First-principles data

Compound, Symmetry, Method, Bulk modulus [GPa]
Pt2BeAl, P21, r2SCAN, 202
LaOS, Cmce, PBE, 86